DFT results

r2SCAN predicts that Mg9Zn2GaSe12 (312) [Cm, monoclinic] has a specific surface energy of 0.5 J/m^2.

r2SCAN predicts that strontium orthoplumbate (010) [Pbam, orthorhombic] (O termination above Sr) has a specific surface energy of 1.2 J/m^2.

r²SCAN+rVV10 gives TlAg2GaTe4 (110) [I-4, tetragonal] a specific surface energy of 0.4 J/m^2.

r2SCAN predicts that Ti3SnN2 (10-11) [P6_3/mmc, hexagonal] has a specific surface energy of 1.4 J/m^2.

r2SCAN predicts that ordered GdI0.5Cl2.5 (102) [Pm, monoclinic] has a specific surface energy of 0.1 J/m^2.

r2SCAN predicts that the (110) surface of Ba2SnF8 [C2/m] (ending in F over Ba) has a specific surface energy of 0.5 J/m^2.

HISS predicts that the (11-20) surface of AgAsO3 [R-3] (9.8 Å film) (remark: doubtful: it includes the strain energy of another functional's geometry) has a specific surface energy of 0.4 J/m^2.

r2SCAN gives In11S16 (110) [P-4m2, tetragonal] a specific surface energy of 0.3 J/m^2.